DFT results

Al4GaAs5 in R3m, no. 160, temperature: 300 by r2SCAN meta-GGA → lattice contribution to the c-axis thermal conductivity at room temperature from Boltzmann transport theory at the r2SCAN level 28.10 W/m-K
Mg3Y3IrCuZn in P3, neutral O interstitial, 27-atom cell by r2SCAN meta-GGA → density of electronic states g(E) within roughly 0.4 eV on either side of the Fermi level 0.669 states/eV per atom
Ir3VZr2 in P63/mmc, no. 194 by r2SCAN meta-GGA → modulus of rigidity 105 GPa, E-modulus 275 GPa, Poisson's ratio 0.31, calculated density 13.6 g/cm^3, bulk modulus −V(∂P/∂V) 239 GPa, A^U 0.67
ScZnRbBr6 in P312, no. 149 by r2SCAN+D3(BJ)+SOC → average volume per atom 33.6 Å³ per atom
As2O5 in P212121 by HSE06 hybrid DFT → optical permittivity ε_opt 3.23, index of refraction 1.80, optical birefringence 0.045, reflectance R (hν < Eg) 0.081, electronic polarizability αe 8.71 Å³ per formula unit
RhMnHf2 in P4/mmm, no. 123 by DFT-LDA (remark: without LO-TO splitting) → highest phonon wavenumber at q = 0 (without LO–TO splitting) 242 cm^-1
HgS in R3m by PET-MAD-S 1.6 (machine-learned potential) → min. optical phonon freq. at Γ (imag. as negative) 19.28 cm^-1
GeSb4STe6 in P-3m1, no. 164 by r2SCAN+rVV10 → min. optical phonon freq. at Γ (imag. as negative) 14.08 cm^-1
In6AuLa in P4/mmm, no. 123 by r2SCAN meta-GGA → total DOS at the Fermi energy calculated with SOC 0.24 per eV per atom
GaFe in P6/mmm, no. 191 by r2SCAN meta-GGA → magnetic moment per atom 1.00 μB/atom
Sn2Be2AsP3 in C2, no. 5 by r2SCAN meta-GGA → modulus of rigidity 53 GPa, E-modulus 129 GPa
AcCr(PO4)2 in P-3 by r2SCAN+U → in-plane electron effective mass m*ab 14 m_e, electron mass parallel to the c-axis 8.6 m_e
GaTiCu2 in Fm-3m, no. 225 by r2SCAN meta-GGA → magnetic moment per atom 0.00 μB/atom
ZnSnO3 in Amm2, on the lattice of ZnGeO3 by PBE0+SOC → min. optical phonon freq. at Γ (imag. as negative) -159.8 cm^-1
Ba2CaWO6(001) deposited on hexagonal CuAlO2(10-10) by r2SCAN+rVV10 → ideal work of separation (W_sep) 1.03 J/m2, shortest nearest-neighbor distance across the interface 1.89 Å, interfacial dipole energy -1.20 eV
Al11O15N in P1, no. 1 by r2SCAN meta-GGA → rms displacement of N along the a axis at 298 K 0.057 Å, root-mean-square displacement of nitrogen atoms along b at 298 K 0.054 Å, 298 K rms displacement ⟨u_c²⟩^(1/2) of nitrogen atoms 0.058 Å
Sr4GeP4 in P-43n, no. 218 by r2SCAN+rVV10 → number of electrons in occupied 4s states per Ge atom 1.2, band center ε_4s − E_VBM of occupied Ge states -9.67 eV, number of electrons in occupied 4p states per Ge atom 2.6, number of electrons in occupied 3p states per P atom 4.5, band center ε_3p − E_VBM of occupied P states -1.40 eV
stillwellite-type SrBPO5, hole transport by HSE06 + spin-orbit coupling → Seebeck coefficient at 600 K and a carrier concentration of 1e+18 cm⁻³ 714 uV/K, Seebeck coefficient at 600 K and a carrier concentration of 1e+19 cm⁻³ 515 uV/K, Seebeck coefficient at 600 K and a carrier concentration of 1e+20 cm⁻³ 318 uV/K, Seebeck coefficient at 600 K and a carrier concentration of 1e+21 cm⁻³ 119 uV/K
Co2CaO4 in Pmmn, no. 59 by DFT (PBEsol) → modulus of rigidity 71 GPa, E-modulus 185 GPa
NiFe2O4 in Imma by r2SCAN meta-GGA → stabilisation energy of spiral magnetic order with respect to the lowest-energy collinear order 7.8 meV per magnetic atom, magnitude of the spin-spiral wave vector q 169 ° per nm, spin-spiral period 21 Å, deviation from collinearity of the nearest mutually rotated spins in the spin spiral 49 deg
P21212 As2SO6(001) on I4/mmm Ba2ZrO4(001) by r2SCAN+rVV10 with HSE06 band edges → valence band offset ΔEv (positive if lower in Ba2ZrO4) -0.94 eV, conduction band offset ΔEc (positive if lower in Ba2ZrO4) 0.17 eV
HgCu2GeTe2SSe in Cm, no. 8, +2.4% uniaxial strain along [001] by DFT (PBEsol) → min. optical phonon freq. at Γ (imag. as negative) 31.72 cm^-1
CoHf2B2 in Cmmm, no. 65 by r2SCAN meta-GGA → absorption cross section per particle volume (C_abs/V) for a small sphere immersed in water, 400 to 700 nm 12 μm²/μm³, absorption cross section per particle volume (C_abs/V) for a small sphere immersed in water, 700 to 1350 nm 8.1 μm²/μm³
Tl2Rb3I5 in C2/m, no. 12, Tl_i by DD-RSH-CAM → (0/+) donor level above the valence band 3.16 eV, (0/+) donor level below the conduction band 1.65 eV, (-/0) acceptor level above the valence band 3.79 eV, (-/0) acceptor level below the conduction band 1.02 eV
TiZr3Pb4O12 in P1, no. 1 by r2SCAN meta-GGA → spontaneous polarization Ps 73.7 μC cm⁻², upper bound on the polarization switching barrier 13.3 meV/atom, upper limit on the depth of the polar energy well 9.6 meV/atom, upper bound on the ideal switching field 6.9 MV/cm, excess energy of the non-polar reference phase over the polar crystal 9.6 meV/atom
SnIn3I5 in P21/c, no. 14, 119Sn Mössbauer parameters by r2SCAN+rVV10 → Sn isomer shift relative to CaSnO3 or SnO2 3.90 mm/s, quadrupole splitting (QS) at the Sn site 0.17 mm/s, principal EFG component Vzz at the Sn site -1.84 ×10²¹ V/m², electric field gradient asymmetry η at the tin nucleus 0.97
Sn3Pd2IrSc3 in P-62m, no. 189 by r2SCAN meta-GGA → free-carrier plasma frequency 3.03 eV, root-mean-square Fermi velocity 4.36 ×10⁵ m/s, electrical resistivity times electron MFP 25.2 ×10⁻¹⁶ Ω m², lowest plasma frequency ωp 1.31 eV, Drude plasma energy (maximum over directions) 4.91 eV, ρλ product along the best axis 10.4 ×10⁻¹⁶ Ω m²
In7Cu5Y in Imm2, no. 44 by r2SCAN meta-GGA → principal EFG component Vzz at the Y site -0.64 ×10²¹ V/m², electric field gradient asymmetry η at the yttrium nucleus 0.95
PtCo4WNb2 in Pmmm, no. 47 by DFT (PBEsol) → ΔHf -0.17 eV/atom
LiCsGeF6 in P312, no. 149, +3% biaxial strain in the (0001) plane, other dimensions held by DFT (PBEsol) → min. optical phonon freq. at Γ (imag. as negative) 44.04 cm^-1
Ga3Nb2Hf3 in P63/mcm, no. 193 by r2SCAN meta-GGA → F_vib including zero-point energy at 50 K 29 meV/atom, F_vib including zero-point energy at 100 K 25 meV/atom, F_vib including zero-point energy at 200 K 6 meV/atom, F_vib including zero-point energy at 298 K -25 meV/atom, F_vib including zero-point energy at 600 K -161 meV/atom, F_vib including zero-point energy at 1000 K -402 meV/atom
CaH in P4/nmm, no. 129 by rev-vdW-DF2 → ΔHf -0.46 eV/atom